First-principles data

monoclinic KAg₂Sb₂ in C2/m by r2SCAN+rVV10 => average interband ε₂ between 800 and 2500 nm 6.1
Pd2Ag5Au5 in C2/m by r²SCAN => average interband ε₂ between 800 and 2500 nm 27